Simulation summary

Formula	Symmetry	Theory	Formation energy per atom [eV atom⁻¹]
MgZn4S5	R3m	r²SCAN	-1.12